Calculated properties

crystal	space group	system	method	remark	result
orthorhombic Y2Pt4Ga3 intermetallic	Cmce, no. 64	-	r²SCAN	-	colour parameter L* 77; CIE a* 0.00; colour coordinate b* 7; C* value in CIELAB color space 7
CsDySiS4	P212121	-	r²SCAN and r²SCAN+rVV10	signs depend on the cell's orientation	ionic Pockels coefficient r52 0.53 pm/V; ionic Pockels coefficient r63 0.16 pm/V; ionic Pockels coefficient r41 0.10 pm/V
orthorhombic Ga2PSb	Pmn21, no. 31	-	PBEsol	-	lowest zone-centre optic mode frequency (negative when imaginary) 32.02 1/cm; isotropic average of the lattice thermal conductivity tensor at 300 K 18.09 W m⁻¹ K⁻¹; mean phonon thermal conductivity κ_ph at 300 K, excluding phonon-isotope scattering 18.55 W m⁻¹ K⁻¹
hexagonal Bi2Ge2Te5	-	-	r²SCAN+rVV10	-	Bi 6s electron count per atom (filled states) 2.0; mean energy of the filled bismuth 6s states measured from the Fermi level -11.80 eV; Bi 6p electron count per atom (filled states) 2.7; Ge 4s electron count per atom (filled states) 1.8; mean energy of the filled germanium 4s states measured from the Fermi level -7.93 eV; Ge 4p electron count per atom (filled states) 2.3
CrMnFeSb	F-43m	-	r²SCAN	-	plasma energy ħω_p 1.89 eV; root-mean-square Fermi velocity 2.60 ×10⁵ m/s; ρλ 40.5 ×10⁻¹⁶ Ω m²; spin polarization P of the electric current 100 %
ZnNiAs2O7	P21/c	-	r²SCAN+U	-	C11 214 GPa; C12 106 GPa; C13 80.8 GPa; C22 183 GPa; C23 86.2 GPa; C33 142 GPa
rhombohedral Sr6PdPt intermetallic	R-3, no. 148	-	r²SCAN	-	G 10.9 GPa; elastic modulus (E) 27.5 GPa; transverse contraction ratio 0.26; volumetric mass density 3.98 g/cm3; hydrostatic bulk modulus 19.1 GPa; universal anisotropy index A^U 0.32
orthorhombic Nb12IrIn3 intermetallic	Pmmm, no. 47	-	r²SCAN	-	interband contribution to ε_2 at 0.5 eV 147; interband contribution to ε_2 at 0.75 eV 68; interband contribution to ε_2 at 1 eV 48; interband contribution to ε_2 at 1.25 eV 44; interband contribution to ε_2 at 1.5 eV 37; interband contribution to ε_2 at 2 eV 31
monoclinic Zr2SSeTe2	Pm, no. 6	sheet, layer count 3	LDA	-	mean density of states in a window of roughly ±0.2 eV centred on E_F 0.194 states/eV per atom
ThGe (100)/iron monosilicide (100)	-	-	r²SCAN+rVV10	this method failed a lab check: work of separation	work of separation 3.36 J m-2
magnesium germanium nitride (100)/zinc germanium nitride (100), fit 2	-	-	r²SCAN+rVV10	-	work of separation 4.18 J m-2; minimum atom–atom distance between film and substrate 1.86 Å; interface dipole potential step ΔV -0.732 eV
orthorhombic CsCuF5 (cesium copper fluoride)	Immm, no. 71	-	r²SCAN shifted to the HSE06 gap	-	refractive index at 589 nm for light polarized along a 3.86; refractive index n_b at 589 nm 1.91; refractive index for 589 nm light polarised parallel to the c-axis 1.92